[r2SCAN+U and HSE06] Ni₆PdO₈ [Fm3̄m]: frequency of the strongest IR mode = 400 cm⁻¹, absolute infrared intensity of the most intense band = 4463 km/mol, total IR intensity = 7448 km/mol, max. polar LO freq. = 643 cm⁻¹
[r²SCAN] ScAlO₃ [P2₁/m] (remark: without LO-TO splitting): top zone-centre optical mode = 812 cm⁻¹
[r²SCAN] NaSrCmWO₆ [F4̄3m]: energy above hull (E_hull) = 208 meV atom⁻¹, crystal binding energy relative to isolated atoms = 5.84 eV/atom, theoretical density = 8.22 g/cc, M_tot = 0.00 μB per formula unit, SOC-corrected formation energy = -2.655 eV/atom
[r2SCAN, averaged at 300 K, over all directions] Mg₂HgCdS₄ [I4̄2m]: average effective mass of holes = 1.10 mₑ
[r²SCAN] ZrMn₆Ge₆ [P6/mmm]: mean vibrational wavenumber of the Zr sublattice = 158 cm⁻¹, mean vibrational wavenumber of the Mn sublattice = 235 cm⁻¹, mean vibrational wavenumber of the Ge sublattice = 171 cm⁻¹
[GGA-PBEsol] Zr₃Co₄Ge₄ [Immm], -1.6% isotropic strain within the (001) plane: atomic volume = 14.2 Å^3/atom
[r2SCAN+rVV10] SnXe7I8F56 [C2/m], (001) surface (remark: perhaps lowered by a distortion): γ_surf = 0.16 J/m²
[r2SCAN+rVV10 shifted to the HSE06 gap] Cs2GeP2 [Ibam]: theoretical absorption threshold measured from the band-gap energy = 0.51 eV, direct optical absorption onset E_onset at 10 μm⁻¹ = 2.61 eV, linear absorption coefficient (direct transitions, 589 nm) = 0.00 per μm, ideal solar cell efficiency η (thickness L = 0.5 μm, direct absorption) = 10.6 %